First-principles data

According to DFT (r2SCAN), Ti4ZnAl4 (I4/mmm) has a formation energy relative to the convex hull of 64 meV atom⁻¹, a crystal binding energy relative to isolated atoms of 4.20 eV per atom, an electronic DOS g(E$_F$) of 0.71 per eV per atom, a γ$_{bare}$ of 15.12 mJ/(mol K²) and a crystal density of 4.24 g/cc.
At the DFT (r2SCAN) level, Ce3Ag4Sn4 (Immm) shows a formation energy relative to the convex hull of 0.0 meV atom⁻¹, a crystal binding energy relative to isolated atoms of 3.89 eV per atom, an electronic DOS g(E$_F$) of 0.31 per eV per atom, a γ$_{bare}$ of 8.0 mJ/(mol K²), a crystal density of 8.07 g/cc and a formation enthalpy with spin-orbit coupling of -0.569 eV per atom.